According to r2SCAN meta-GGA, orthorhombic Mg$_2$Si (space group Pnma) has a ∂P$_a$/∂T at constant strain at 300 K of 3.3 MPa/K, a ∂P$_b$/∂T at constant strain at 300 K of 3.1 MPa/K and a thermal pressure coefficient along the c axis at 300 K of 3.1 MPa/K.
At the r2SCAN meta-GGA level, famatinite Cu$_3$SbS$_4$ (space group I-42m) shows a ∂P$_a$/∂T at constant strain at 300 K of 2.6 MPa/K, a ∂P$_b$/∂T at constant strain at 300 K of 2.6 MPa/K and a thermal pressure coefficient along the c axis at 300 K of 2.6 MPa/K.
According to r2SCAN meta-GGA, orthorhombic YCoGe$_2$ (space group Cmcm) has a ∂P$_a$/∂T at constant strain at 300 K of 3.3 MPa/K, a ∂P$_b$/∂T at constant strain at 300 K of 3.2 MPa/K and a thermal pressure coefficient along the c axis at 300 K of 4.0 MPa/K.
At the r2SCAN meta-GGA level, hexagonal YNi$_5$ (space group P6/mmm) shows a ∂P$_a$/∂T at constant strain at 300 K of 5.2 MPa/K, a ∂P$_b$/∂T at constant strain at 300 K of 5.2 MPa/K and a thermal pressure coefficient along the c axis at 300 K of 4.8 MPa/K.
At the r2SCAN meta-GGA level, CaIrO3 (space group Cmcm) shows a ∂P$_a$/∂T at constant strain at 300 K of 3.8 MPa/K, a ∂P$_b$/∂T at constant strain at 300 K of 4.1 MPa/K and a thermal pressure coefficient along the c axis at 300 K of 4.3 MPa/K.